- CaGaSn (P6_3/mmc, no. 194): r2SCAN + spin-orbit coupling (remark: The undoped crystal's own electrons and holes change the coefficient by 10 μV/K or more up to 10²⁰ per cm³ at 300 K, up to 10²⁰ at 600 K and up to 10²¹ at 900 K, and the second set's often at heavier doping and lower temperature too. Those values, of which some even have their sign reversed, hang on the overlap, and on giving electrons and holes the same relaxation time. r2SCAN can close a real gap. HSE06 gives these bands no gap) undoped conductivity over relaxation time (a, 300 K) 50 ×10¹⁸ per Ω m s, undoped conductivity over relaxation time (a, 600 K) 53 ×10¹⁸ per Ω m s, undoped conductivity over relaxation time (a, 900 K) 56 ×10¹⁸ per Ω m s, undoped conductivity over relaxation time (c, 900 K) 75 ×10¹⁸ per Ω m s
- Lu2CCl2 (R-3m): HSE06 + spin-orbit coupling undoped conductivity over relaxation time (a, 900 K) 0.0014 ×10¹⁸ per Ω m s
- Cu2InGaSe4 (I-4, no. 82): HSE06 + spin-orbit coupling undoped conductivity over relaxation time (a, 600 K) 0.00020 ×10¹⁸ per Ω m s, undoped conductivity over relaxation time (a, 900 K) 0.010 ×10¹⁸ per Ω m s, undoped conductivity over relaxation time (c, 600 K) 0.00018 ×10¹⁸ per Ω m s, undoped conductivity over relaxation time (c, 900 K) 0.0097 ×10¹⁸ per Ω m s
- InI (Cmcm, no. 63): r2SCAN + spin-orbit coupling undoped conductivity over relaxation time (a, 600 K) 3.1e-05 ×10¹⁸ per Ω m s, undoped conductivity over relaxation time (a, 900 K) 0.0031 ×10¹⁸ per Ω m s, undoped conductivity over relaxation time (b, 600 K) 1.5e-05 ×10¹⁸ per Ω m s, undoped conductivity over relaxation time (b, 900 K) 0.0016 ×10¹⁸ per Ω m s, undoped conductivity over relaxation time (c, 600 K) 6.4e-05 ×10¹⁸ per Ω m s, undoped conductivity over relaxation time (c, 900 K) 0.0062 ×10¹⁸ per Ω m s
- Mg2SnGeP4 (I-4, no. 82): r2SCAN + spin-orbit coupling undoped conductivity over relaxation time (a, 900 K) 0.00011 ×10¹⁸ per Ω m s, undoped conductivity over relaxation time (c, 900 K) 0.00012 ×10¹⁸ per Ω m s
- HfCu2P2 (P-3m1, no. 164): r2SCAN + spin-orbit coupling (remark: The undoped crystal's own electrons and holes change the coefficient by 10 μV/K or more up to 10²¹ per cm³ at 300 K, up to 10²¹ at 600 K and up to 10²¹ at 900 K, and the second set's often at heavier doping and lower temperature too. Those values, of which some even have their sign reversed, hang on the overlap, and on giving electrons and holes the same relaxation time. r2SCAN can close a real gap) undoped conductivity over relaxation time (a, 300 K) 110 ×10¹⁸ per Ω m s, undoped conductivity over relaxation time (a, 600 K) 120 ×10¹⁸ per Ω m s, undoped conductivity over relaxation time (a, 900 K) 120 ×10¹⁸ per Ω m s, undoped conductivity over relaxation time (c, 300 K) 160 ×10¹⁸ per Ω m s, undoped conductivity over relaxation time (c, 600 K) 160 ×10¹⁸ per Ω m s, undoped conductivity over relaxation time (c, 900 K) 160 ×10¹⁸ per Ω m s
- Ba4P2O (Cmce): HSE06 + spin-orbit coupling undoped conductivity over relaxation time (a, 900 K) 0.00056 ×10¹⁸ per Ω m s, undoped conductivity over relaxation time (b, 900 K) 0.00018 ×10¹⁸ per Ω m s, undoped conductivity over relaxation time (c, 900 K) 0.00058 ×10¹⁸ per Ω m s
- V2Mo2O11 (R-3m, no. 166): r2SCAN + spin-orbit coupling (remark: The undoped crystal's own electrons and holes change the coefficient by 10 μV/K or more up to 10¹⁸ per cm³ at 600 K and up to 10¹⁹ at 900 K, and the second set's often at heavier doping and lower temperature too. Those values, of which some even have their sign reversed, hang on the gap, and on giving electrons and holes the same relaxation time. r2SCAN usually makes a gap too narrow. HSE06 gives these bands a gap of 1.74 eV) undoped conductivity over relaxation time (a, 600 K) 0.0016 ×10¹⁸ per Ω m s, undoped conductivity over relaxation time (a, 900 K) 0.067 ×10¹⁸ per Ω m s, undoped conductivity over relaxation time (c, 600 K) 0.00069 ×10¹⁸ per Ω m s, undoped conductivity over relaxation time (c, 900 K) 0.021 ×10¹⁸ per Ω m s
- TiS5 (Cmcm, no. 63): r2SCAN + spin-orbit coupling (remark: The undoped crystal's own electrons and holes change the coefficient by 10 μV/K or more up to 10¹⁹ per cm³ at 300 K, up to 10¹⁹ at 600 K and up to 10²⁰ at 900 K, and the second set's often at heavier doping and lower temperature too. Those values, of which some even have their sign reversed, hang on the gap, and on giving electrons and holes the same relaxation time. r2SCAN usually makes a gap too narrow. HSE06 gives these bands a gap of 0.06 eV) undoped conductivity over relaxation time (300 K) 3.3 ×10¹⁸ per Ω m s, undoped conductivity over relaxation time (600 K) 9.0 ×10¹⁸ per Ω m s, undoped conductivity over relaxation time (900 K) 14 ×10¹⁸ per Ω m s
- Rb2C6O4Br2·2H2O (P2_1/c, no. 14): r2SCAN + spin-orbit coupling (remark: The undoped crystal's own electrons and holes change the coefficient by 10 μV/K or more up to 10¹⁸ per cm³ at 900 K, and the second set's often at heavier doping and lower temperature too. Those values hang on the gap, and on giving electrons and holes the same relaxation time. r2SCAN usually makes a gap too narrow. HSE06 gives these bands a gap of 2.29 eV) undoped conductivity over relaxation time (900 K) 0.00067 ×10¹⁸ per Ω m s
- BeSiP2 (I-42d): r2SCAN + spin-orbit coupling undoped conductivity over relaxation time (a, 900 K) 0.0021 ×10¹⁸ per Ω m s, undoped conductivity over relaxation time (c, 900 K) 0.0021 ×10¹⁸ per Ω m s
- TlP5 (Pmc2_1, no. 26): HSE06 + spin-orbit coupling undoped conductivity over relaxation time (900 K) 0.00027 ×10¹⁸ per Ω m s
- Cd5OS4 (I-4m2): r2SCAN + spin-orbit coupling (remark: The undoped crystal's own electrons and holes change the coefficient by 10 μV/K or more up to 10¹⁸ per cm³ at 900 K, and the second set's often at heavier doping and lower temperature too. Those values hang on the gap, and on giving electrons and holes the same relaxation time. r2SCAN usually makes a gap too narrow) undoped conductivity over relaxation time (a, 900 K) 0.0076 ×10¹⁸ per Ω m s, undoped conductivity over relaxation time (c, 900 K) 0.0076 ×10¹⁸ per Ω m s
- AgO (I41/a): r2SCAN + spin-orbit coupling (remark: The undoped crystal's own electrons and holes change the coefficient by 10 μV/K or more up to 10¹⁹ per cm³ at 300 K, up to 10²⁰ at 600 K and up to 10²¹ at 900 K, and the second set's often at heavier doping and lower temperature too. Those values, of which some even have their sign reversed, hang on the gap, and on giving electrons and holes the same relaxation time. r2SCAN usually makes a gap too narrow. HSE06 gives these bands a gap of 0.89 eV) undoped conductivity over relaxation time (300 K) 0.096 ×10¹⁸ per Ω m s, undoped conductivity over relaxation time (600 K) 2.2 ×10¹⁸ per Ω m s, undoped conductivity over relaxation time (900 K) 7.2 ×10¹⁸ per Ω m s
- BaSn3Te4 (Cmmm, no. 65): HSE06 + spin-orbit coupling undoped conductivity over relaxation time (a, 300 K) 0.00018 ×10¹⁸ per Ω m s, undoped conductivity over relaxation time (a, 600 K) 0.036 ×10¹⁸ per Ω m s, undoped conductivity over relaxation time (a, 900 K) 0.34 ×10¹⁸ per Ω m s, undoped conductivity over relaxation time (b, 300 K) 0.00015 ×10¹⁸ per Ω m s, undoped conductivity over relaxation time (b, 600 K) 0.027 ×10¹⁸ per Ω m s, undoped conductivity over relaxation time (b, 900 K) 0.26 ×10¹⁸ per Ω m s
- Sr8Cu3In4N5 (Immm, no. 71): r2SCAN + spin-orbit coupling (remark: The undoped crystal's own electrons and holes change the coefficient by 10 μV/K or more up to 10²⁰ per cm³ at 300 K, up to 10²⁰ at 600 K and up to 10²¹ at 900 K, and the second set's often at heavier doping and lower temperature too. Those values, of which some even have their sign reversed, hang on the overlap, and on giving electrons and holes the same relaxation time. r2SCAN can close a real gap) undoped conductivity over relaxation time (a, 300 K) 240 ×10¹⁸ per Ω m s, undoped conductivity over relaxation time (a, 600 K) 260 ×10¹⁸ per Ω m s, undoped conductivity over relaxation time (a, 900 K) 270 ×10¹⁸ per Ω m s, undoped conductivity over relaxation time (b, 300 K) 4.0 ×10¹⁸ per Ω m s, undoped conductivity over relaxation time (b, 600 K) 4.3 ×10¹⁸ per Ω m s, undoped conductivity over relaxation time (b, 900 K) 4.7 ×10¹⁸ per Ω m s